Computed values

chalcopyrite CuBSe2 / derived from DFT (r2SCAN) / band gap of the r2SCAN starting point for G0W0 1.71 eV
RbLi(NO3)2 in R-3 / derived from DFT (r2SCAN) / band gap of the r2SCAN starting point for G0W0 3.17 eV